Simulation summary

At the DFT (PBEsol) level, Li3TaNb2O9 in Cmmm shows a cell volume (30 atoms) of 364.2 Å³ and a volume per atom of 12.14 Å³. At the r2SCAN meta-GGA level, HfVGe in P4/nmm shows a unit cell volume of 98.38 Å³ and a number of atoms in the cell of 6. At the r2SCAN+SOC level, MgZrAuZn in F-43m shows a volume of the conventional unit cell (Z = 4) of 288.4 Å³. At the r2SCAN meta-GGA level, CaZrSe3 in Pnma shows a unit cell volume of 500.8 Å³ and a number of formula units Z of 4. According to r2SCAN+rVV10, double perovskite Cs2BiCuCl6 in Fm-3m has a volume of the unit cell (40 atoms) of 1128 Å³. At the r2SCAN meta-GGA level, Cs4ZnHgCl8 in Pm shows a cell volume V (14 atoms) of 492.2 Å³. At the r2SCAN meta-GGA level, SrNi2GeN in Cmcm shows a unit cell volume of 293.2 Å³ and a number of formula units Z of 4. At the r2SCAN meta-GGA level, Na2PbTiO4 in Cm shows a volume of the conventional unit cell of 248.5 Å³ and a number of atoms in the cell of 16. At the MACE-MPA-0 (machine-learned potential) level, alpha-Ga4GeO8 shows a volume of the unit cell of 293.9 Å³ and a number of formula units Z of 2. According to PET-MAD-S 1.6 (machine-learned potential), Cs4Au4I3Br9 in Amm2 has a volume of the unit cell of 1463 Å³ and a number of formula units Z of 2. At the PET-OMat-S (machine-learned potential) level, Ag3Al5 in P4/mmm shows a unit cell volume of 134.8 Å³ and a number of atoms in the cell of 8. At the r2SCAN meta-GGA level, PdGe in Cmcm shows a conventional cell volume of 128.9 Å³ and a number of formula units Z of 4. According to r2SCAN+rVV10, Sc2Cr2GeO11 in R-3 has a conventional cell volume (hexagonal axes) of 1475 Å³ and a number of formula units Z of 6. At the r2SCAN meta-GGA level, ScTaB4 in P6/mmm shows a unit cell volume (6 atoms) of 56.62 Å³. At the DFT-LDA level, In2Ga2NSb3 in R-3m shows a volume of the conventional unit cell (hexagonal axes, 24 atoms) of 502.9 Å³. According to r2SCAN+D3(BJ), ZnAs2Te in R3m has a unit cell volume (hexagonal axes, 12 atoms) of 296.4 Å³. At the MACE-MPA-0 (machine-learned potential) level, In2Ga2AlAs5 in Cm shows a unit cell volume of 518.0 Å³ and a number of formula units Z of 2. At the DFT (PBEsol) level, NiCo2Si2 in P3m1 shows a unit-cell volume (5 atoms) of 57.61 Å³. At the r2SCAN+D4 level, SiS in Cmc21 shows a cell volume V (8 atoms) of 178.2 Å³. According to DFT (PBEsol), Li2SiO3 in Cmc21 has a cell volume V (Z = 4) of 235.6 Å³ and a volume per atom of 9.816 Å³. According to r2SCAN meta-GGA, La2Au3ZnIn4 in P-4m2 has a volume of the unit cell of 238.8 Å³ and a number of formula units Z of 1. At the rev-vdW-DF2 level, KTlO in C2/m shows a unit cell volume (12 atoms) of 280.9 Å³. At the r2SCAN+SOC level, NaLi2AsBr6 in R-3 shows a unit cell volume (hexagonal axes, Z = 3) of 811.7 Å³ and a volume per atom of 27.06 Å³. At the r2SCAN+SOC level, Cs3Ag3Sb2 in R-3m shows a conventional cell volume (hexagonal axes, Z = 3) of 905.0 Å³ and a volume per atom of 37.71 Å³. At the r2SCAN meta-GGA level, TlRhIO6 in P312 shows a cell volume (Z = 1) of 125.4 Å³ and a volume per atom of 13.93 Å³. According to rVV10, GePb2C2 in R3m has a unit-cell volume (hexagonal axes, 30 atoms) of 674.1 Å³ and a volume per atom of 22.47 Å³. At the r2SCAN meta-GGA level, NiRuGaAl in Pmmm shows a unit cell volume (4 atoms) of 50.44 Å³ and a volume per atom of 12.61 Å³. According to r2SCAN meta-GGA, Pb4S3Se in C2/m has a volume of the conventional unit cell of 437.3 Å³ and a number of atoms in the cell of 16. At the r2SCAN meta-GGA level, Ba3Co10O17 in R-3m shows a volume of the unit cell (hexagonal axes) of 999.0 Å³ and a number of formula units Z of 3. According to PET-OMat-S (machine-learned potential), CsRbSn2I6 in P4/mmm has a unit-cell volume of 496.9 Å³ and a number of formula units Z of 1. At the r2SCAN+rVV10 level, La2O2Te in P-3m1 shows a unit cell volume (Z = 1) of 111.9 Å³ and a volume per atom of 22.38 Å³. At the PET-OMat-S (machine-learned potential) level, Ba2Pd4As3Sb in P-4m2 shows a volume of the conventional unit cell of 224.8 Å³ and a number of formula units Z of 1.